Calculated properties

Compound	Space group	Method	Width of hyperbolic range [eV]	Mean interband ε2 from 800 to 2500 nm
Ca5In2Ga2	Cmce	r2SCAN	0.00	31
La2ScHfPt2	Ibam	r2SCAN	0.00	18